revTPSS gives Ni2Sn (P6_3/mmc) a volume of the unit cell of 80.46 Å³ and a number of formula units Z of 2.

r2SCAN meta-GGA gives AgAuS2 (P2_1/c) a unit cell volume of 163.8 Å³ and a number of formula units Z of 2.

PET-OMAD-S (machine-learned potential) gives Sb2O5 (P21/c) a unit cell volume of 162.5 Å³, a number of formula units Z of 2 and a volume per atom of 11.61 Å³.

rev-vdW-DF2 gives Li3VTe4 (P-43m) a cell volume (8 atoms) of 265.7 Å³.

r²SCAN+D3(BJ) gives C6H4Br2O2Te (Pc) a conventional cell volume (Z = 2) of 435.1 Å³.

r2SCAN meta-GGA gives TaCo2B4 (Immm) a unit cell volume (14 atoms) of 116.8 Å³.

DFT (PBEsol) gives SrPd2In (P6_3/mmc) a cell volume of 184.4 Å³ and a number of atoms in the cell of 8.

DFT (PBEsol) predicts that wurtzite InSb (P63mc) has a volume of the conventional unit cell (4 atoms) of 138.1 Å³.

DFT (PBEsol) gives Mn3Co5 (Pmm2) a unit cell volume (Z = 1) of 79.88 Å³.

rev-vdW-DF2 gives As2STe2 (Cm) a unit cell volume of 532.1 Å³ and a number of formula units Z of 4.

r²SCAN+D3(BJ)-ATM predicts that Ag8S3O (F-43m) has a cell volume V of 1137 Å³ and a number of formula units Z of 4.

GFN1-xTB (tight binding) predicts that In2Al3GaAs4P2 (Cm) has a unit cell volume of 555.1 Å³, a number of atoms in the cell of 24 and a volume per atom of 23.13 Å³.